1. RbTl₄Cl₅ (space group P4/m): r²SCAN+rVV10 volume per atom 28 Å3/atom
2. CaRh (space group Pnma): r2SCAN meta-GGA (remark: the magnetic order is undecided) site magnetic moment (max.) 0.31 Bohr magnetons, saturation magnetisation μ_0M_s 0.07 T, abs((N_↑ − N_↓)/(N_↑ + N_↓)) at EF 8 %, magnetic energy difference ΔE = E_other − EFM (lowest-energy other order) -1 meV per magnetic atom
3. WMoCSi (space group P3m1): DFT (PBEsol) directionally averaged resistivity–mean free path product 15.43 10⁻¹⁶ Ω m², ρλ perpendicular to the c-axis 19.03 10⁻¹⁶ Ω m², out-of-plane (c-axis) ρλ product 11.20 10⁻¹⁶ Ω m², ν_VRH 0.252, isotropic aggregate VP 6.919 km s⁻¹, shear sound speed (polycrystalline) 3.982 km s⁻¹
4. RhCuH2 (space group P3m1): r2SCAN meta-GGA E_form 0.0 eV atom⁻¹